Computed values

According to r2SCAN+rVV10, BiScS3 [P2_1/m, #11] has a lattice vibrational entropy at 50 K of 22.0 J/(mol K), a lattice vibrational entropy at 100 K of 57.0 J/(mol K), a lattice vibrational entropy at 200 K of 118.5 J/(mol K), a lattice vibrational entropy at 298 K of 162.5 J/(mol K), a lattice vibrational entropy at 600 K of 246.0 J/(mol K) and a lattice vibrational entropy at 1000 K of 309.0 J/(mol K).